First-principles data

Within r2SCAN+rVV10 with HSE06 band edges, the point defect Si_N in C₆H₄Ag₂N₈ in Pna2₁ (4a site (0.15, 0.28, 0.47), in equilibrium with the host's decomposition products) is found to have a formation energy in the +1 charge state with the Fermi level at the valence band maximum of 2.64 eV, a formation energy in the 0 charge state with the Fermi level at the valence band maximum of 3.58 eV and a formation energy in the -1 charge state with the Fermi level at the valence band maximum of 5.69 eV.
Within r2SCAN with HSE06 band edges, the point defect N_Se in Cu₂ZnSiSe₂S₂ in C2 (growth conditions giving the lowest defect formation energy) (remark: further charges may be stable) is found to have a formation energy in the 0 charge state with the Fermi level at the valence band maximum of 2.99 eV and a formation energy in the -1 charge state with the Fermi level at the valence band maximum of 3.45 eV.
The point defect Si_Al in Ga₇AlSb₈ in F-43m (growth conditions giving the lowest defect formation energy) was studied in r2SCAN+rVV10 with HSE06 band edges, where its formation energy in the +1 charge state with the Fermi level at the valence band maximum equals 0.27 eV, its formation energy in the 0 charge state with the Fermi level at the valence band maximum equals 1.19 eV and its formation energy in the -1 charge state with the Fermi level at the valence band maximum equals 2.59 eV.
Interstitial Mg in MgZnO2 in Pmc21 (in the growth that favours it most) was studied in r2SCAN with HSE06 band edges (remark: further charges may be stable), where its formation energy in the +2 charge state with the Fermi level at the valence band maximum equals -2.43 eV.
The point defect Hᵢ in PZT 50/50 in R3m (growth conditions giving the lowest defect formation energy) was studied in r2SCAN with HSE06 band edges, where its formation energy in the +1 charge state with the Fermi level at the valence band maximum equals -1.18 eV and its formation energy in the -1 charge state with the Fermi level at the valence band maximum equals 5.07 eV.
Within r2SCAN with HSE06 band edges, the point defect Mo_As in titanium pyroarsenate in C2/c (growth conditions giving the lowest defect formation energy) (remark: further charges may be stable) is found to have a formation energy in the +1 charge state with the Fermi level at the valence band maximum of -2.61 eV, a formation energy in the 0 charge state with the Fermi level at the valence band maximum of 1.15 eV, a formation energy in the -1 charge state with the Fermi level at the valence band maximum of 4.92 eV, a formation energy in the -2 charge state with the Fermi level at the valence band maximum of 8.73 eV and a formation energy in the -3 charge state with the Fermi level at the valence band maximum of 12.87 eV.
Within r2SCAN with HSE06 band edges, Cr on La's site in La4SiO8 in Pnma (site 4c at 0.01 0.25 0.01, in the growth that favours it most) is found to have a formation energy in the +3 charge state with the Fermi level at the valence band maximum of -2.21 eV, a formation energy in the 0 charge state with the Fermi level at the valence band maximum of 3.32 eV, a formation energy in the -1 charge state with the Fermi level at the valence band maximum of 6.54 eV and a formation energy in the -2 charge state with the Fermi level at the valence band maximum of 11.66 eV.
The point defect Mg_Ac in actinium chloride in P6₃/m (growth conditions giving the lowest defect formation energy) was studied in r2SCAN+rVV10 with HSE06 band edges, where its formation energy in the +3 charge state with the Fermi level at the valence band maximum equals 1.19 eV, its formation energy in the +1 charge state with the Fermi level at the valence band maximum equals 1.76 eV, its formation energy in the 0 charge state with the Fermi level at the valence band maximum equals 2.46 eV and its formation energy in the -1 charge state with the Fermi level at the valence band maximum equals 4.35 eV.
Within r2SCAN with HSE06 band edges, the point defect C_Al in TiSi2-type RuAl₂ (growth conditions giving the lowest defect formation energy) (remark: further charges may be stable) is found to have a formation energy in the +1 charge state with the Fermi level at the valence band maximum of 4.05 eV, a formation energy in the -1 charge state with the Fermi level at the valence band maximum of 3.92 eV, a formation energy in the -2 charge state with the Fermi level at the valence band maximum of 4.29 eV and a formation energy in the -3 charge state with the Fermi level at the valence band maximum of 5.17 eV.
Within r2SCAN with HSE06 band edges, the point defect Si_Al in Rh2O3(II)-type alumina (growth conditions giving the lowest defect formation energy) is found to have a formation energy in the +1 charge state with the Fermi level at the valence band maximum of -2.52 eV and a formation energy in the -1 charge state with the Fermi level at the valence band maximum of 10.75 eV.
Interstitial Ba in Ba2SeS in R-3m (in the growth that favours it most) was studied in r2SCAN+rVV10 with HSE06 band edges (remark: further charges may be stable), where its formation energy in the +2 charge state with the Fermi level at the valence band maximum equals -1.65 eV and its formation energy in the +1 charge state with the Fermi level at the valence band maximum equals 1.06 eV.
The point defect F_O in Sr₂CoTaO₆ in Fm-3m (growth conditions giving the lowest defect formation energy) was studied in r2SCAN with HSE06 band edges, where its formation energy in the +1 charge state with the Fermi level at the valence band maximum equals -1.43 eV and its formation energy in the 0 charge state with the Fermi level at the valence band maximum equals 1.42 eV.
Within r2SCAN+rVV10 with HSE06 band edges, the point defect Beᵢ in Cd₄BeSe₅ in I-4 (growth conditions giving the lowest defect formation energy) (remark: further charges may be stable) is found to have a formation energy in the +2 charge state with the Fermi level at the valence band maximum of -0.88 eV, a formation energy in the +1 charge state with the Fermi level at the valence band maximum of 1.01 eV and a formation energy in the 0 charge state with the Fermi level at the valence band maximum of 2.97 eV.
Within r2SCAN with HSE06 band edges, the point defect Sr_Y in strontium yttrium tantalate in P2₁/c (growth conditions giving the lowest defect formation energy) is found to have a formation energy in the +1 charge state with the Fermi level at the valence band maximum of 1.40 eV, a formation energy in the 0 charge state with the Fermi level at the valence band maximum of 1.61 eV and a formation energy in the -1 charge state with the Fermi level at the valence band maximum of 2.68 eV.
Within r2SCAN with HSE06 band edges, the point defect Co_Zn in Zn₂GeSiN₄ in P2₁ (2a site (0.08, 0, 0.37), in equilibrium with the host's decomposition products) is found to have a formation energy in the +3 charge state with the Fermi level at the valence band maximum of 0.87 eV, a formation energy in the +2 charge state with the Fermi level at the valence band maximum of 0.66 eV, a formation energy in the +1 charge state with the Fermi level at the valence band maximum of 0.54 eV, a formation energy in the 0 charge state with the Fermi level at the valence band maximum of 1.71 eV and a formation energy in the -1 charge state with the Fermi level at the valence band maximum of 5.73 eV.
The point defect Biᵢ in Sr₄BiI₅ in C2/m (growth conditions giving the lowest defect formation energy) was studied in r2SCAN+rVV10 with HSE06 band edges (remark: further charges may be stable), where its formation energy in the +3 charge state with the Fermi level at the valence band maximum equals 1.16 eV, its formation energy in the +2 charge state with the Fermi level at the valence band maximum equals 0.90 eV, its formation energy in the +1 charge state with the Fermi level at the valence band maximum equals 1.47 eV, its formation energy in the 0 charge state with the Fermi level at the valence band maximum equals 2.62 eV, its formation energy in the -1 charge state with the Fermi level at the valence band maximum equals 2.81 eV and its formation energy in the -2 charge state with the Fermi level at the valence band maximum equals 4.67 eV.
The point defect Ag_Zn in silver zinc phosphate in P2₁/c (growth conditions giving the lowest defect formation energy) was studied in r2SCAN with HSE06 band edges (remark: further charges may be stable), where its formation energy in the 0 charge state with the Fermi level at the valence band maximum equals 0.75 eV and its formation energy in the -1 charge state with the Fermi level at the valence band maximum equals 2.71 eV.
Within r2SCAN with HSE06 band edges, the point defect F_O in KNaSmTaO₅ in P4/nmm (Wyckoff position 8j (0.02, 0.02, 0.67), chemical potential limit giving the lowest defect formation energy) (remark: further charges may be stable) is found to have a formation energy in the +1 charge state with the Fermi level at the valence band maximum of -3.12 eV, a formation energy in the 0 charge state with the Fermi level at the valence band maximum of 1.26 eV and a formation energy in the -1 charge state with the Fermi level at the valence band maximum of 6.42 eV.
The point defect Hᵢ in YCuTe₂ in P3m1 (growth conditions giving the lowest defect formation energy) was studied in r2SCAN+rVV10 with HSE06 band edges, where its formation energy in the +1 charge state with the Fermi level at the valence band maximum equals 1.48 eV and its formation energy in the -1 charge state with the Fermi level at the valence band maximum equals 2.01 eV.
The point defect Hᵢ in zinc silicate phase II (growth conditions giving the lowest defect formation energy) was studied in r2SCAN with HSE06 band edges, where its formation energy in the +1 charge state with the Fermi level at the valence band maximum equals -1.92 eV and its formation energy in the -1 charge state with the Fermi level at the valence band maximum equals 6.17 eV.
Interstitial Li in Lu2O3 in Ia-3 (in the growth that favours it most) was studied in r2SCAN with HSE06 band edges, where its formation energy in the +1 charge state with the Fermi level at the valence band maximum equals -3.43 eV.
Within r2SCAN with HSE06 band edges, interstitial N in InGa3N4 in P-43m (in equilibrium with the phases into which the crystal would decompose) (remark: further charges may be stable) is found to have a formation energy in the +2 charge state with the Fermi level at the valence band maximum of 1.99 eV, a formation energy in the +1 charge state with the Fermi level at the valence band maximum of 2.70 eV, a formation energy in the 0 charge state with the Fermi level at the valence band maximum of 4.36 eV and a formation energy in the -1 charge state with the Fermi level at the valence band maximum of 6.79 eV.
Mg on Ga's site in GaAl3Sb4 in P-43m (in the growth that favours it most) was studied in r2SCAN+rVV10 with HSE06 band edges, where its formation energy in the 0 charge state with the Fermi level at the valence band maximum equals 0.90 eV and its formation energy in the -1 charge state with the Fermi level at the valence band maximum equals 0.94 eV.
F on S's site in Sc2S3 in C2/m (site 4i at 0.26 0 0.76, in the growth that favours it most) was studied in r2SCAN with HSE06 band edges, where its formation energy in the +1 charge state with the Fermi level at the valence band maximum equals -0.91 eV and its formation energy in the 0 charge state with the Fermi level at the valence band maximum equals 0.99 eV.